Crystal, Symmetry, Method, Conventional cell volume [Å³], Number of atoms in the cell
NaYbF4 (sodium ytterbium fluoride), P1, r²SCAN, 209.9, 18